* CoNb2O6 (No. 60): GGA-PBE volume of the unit cell (Z = 4) 415.1 Å³
* In2GaAlS6 (No. 187): GGA-PBEsol volume of the unit cell 206.5 Å³, number of formula units Z 1, volume per atom 20.65 Å³